We ran DFT (r2SCAN) on the (110) face of La₅Ni₂Al₃ (space group Cmcm) (top layer La, then La₂Al) and found that its work function is 2.54 eV.

We ran DFT (r2SCAN) on the (011) face of TiRuSi (space group Ima2) (top layer Si, then Ti₂Ru₂) and found that its work function is 4.28 eV.